DFT-r2SCAN predicts that Pa2CrSi2 (Immm) has a unit cell volume of 193.1 Å³ and a number of atoms in the cell of 10. DFT-PBE predicts that KRuO3 (Cmcm) has a cell volume V of 275.4 Å³ and a number of formula units Z of 4. DFT-PBEsol gives W2Mo2Ir3Pt (Cmm2) a unit cell volume (16 atoms) of 235.0 Å³. PET-OMAD-S (machine-learned potential) gives half-Heusler LuPtBi (F-43m) a unit cell volume of 286.1 Å³, a number of atoms in the cell of 12 and a volume per atom of 23.85 Å³.